crystal; symmetry; method; remark; result
TaNb4Mo3; P4/mmm; DFT (r2SCAN); metallic, and in good metals electrons carry most of the heat; "electronic thermal conductivity LσT at 300 K (Wiedemann–Franz) 76 W/(m·K); B/G 3.34; longitudinal wave velocity 5.39 km/s; sound velocity v_T (shear mode) 2.50 km/s; average speed of sound 2.81 km/s; Debye temperature θ_D 325 K; minimum lattice contribution to the thermal conductivity 0.87 W/(m·K)"
FePt4; I4/m; DFT (r2SCAN); metallic, and in good metals electrons carry most of the heat; "PBEsol Wiedemann-Franz electronic thermal conductivity κ_el at 300 K 22 W/(m·K); B/G 3.24; longitudinal wave velocity 4.32 km/s; sound velocity v_T (shear mode) 2.02 km/s; average speed of sound 2.27 km/s; Debye temperature θ_D 275 K; minimum lattice contribution to the thermal conductivity 0.77 W/(m·K)"
La2PdCu3; Fmmm; DFT (r2SCAN); metallic, and in good metals electrons carry most of the heat; "electronic thermal conductivity LσT at 300 K (Wiedemann–Franz) 20 W/(m·K); B/G 5.19; longitudinal wave velocity 3.59 km/s; sound velocity v_T (shear mode) 1.41 km/s; average speed of sound 1.59 km/s; Debye temperature θ_D 172 K; minimum lattice contribution to the thermal conductivity 0.47 W/(m·K)"
Sr2Pd3; Immm; DFT (r2SCAN); metallic, and in good metals electrons carry most of the heat; "PBEsol Wiedemann-Franz electronic thermal conductivity κ_el at 300 K 52 W/(m·K); B/G 2.68; longitudinal wave velocity 3.79 km/s; sound velocity v_T (shear mode) 1.89 km/s; average speed of sound 2.12 km/s; Debye temperature θ_D 221 K; minimum lattice contribution to the thermal conductivity 0.52 W/(m·K)"